First-principles data

Calculations on Ca6Co(CN2)2N3 (P21212) with r2SCAN yield a distance to the convex hull of 0.0 meV atom⁻¹, a cohesive energy of 5.09 eV/atom and a density of 2.98 g/cm³.

With r²SCAN+U, we obtain for MnCo3Cu2O8 (P2_13) a distance to the convex hull of 39 meV atom⁻¹ and a density of 6.05 g/cm³.

Calculations on AmFe2CaO6 (P2_1) with r²SCAN+U yield a distance to the convex hull of 55 meV atom⁻¹, a density of 7.06 g/cm³ and an energy of formation including the spin-orbit interaction of -2.473 eV/atom.

Calculations on C12H12Br2N2Zn (P-1) with r²SCAN+rVV10 yield a distance to the convex hull of 161 meV atom⁻¹, a cohesive energy of 4.80 eV/atom and a density of 2.05 g/cm³.

Calculations on SnCdRbCl5 (C2/c) with r²SCAN+rVV10 yield a distance to the convex hull of 90 meV atom⁻¹, a cohesive energy of 3.04 eV/atom, a density of 3.21 g/cm³ and an energy of formation including the spin-orbit interaction of -1.509 eV/atom.

With r²SCAN+rVV10, we obtain for C10H4BrFO3 (P212121) a distance to the convex hull of 320 meV atom⁻¹, a cohesive energy of 5.42 eV/atom and a density of 2.09 g/cm³.

Calculations on Sr5SiO4Br6 (C2/c) with r2SCAN yield a distance to the convex hull of 0.0 meV atom⁻¹, a cohesive energy of 4.87 eV/atom and a density of 4.36 g/cm³.

With r2SCAN, we obtain for YHPo (P-6m2) a distance to the convex hull of 0.0 meV atom⁻¹, a cohesive energy of 3.98 eV/atom, a density of 7.93 g/cm³ and an energy of formation including the spin-orbit interaction of -1.038 eV/atom.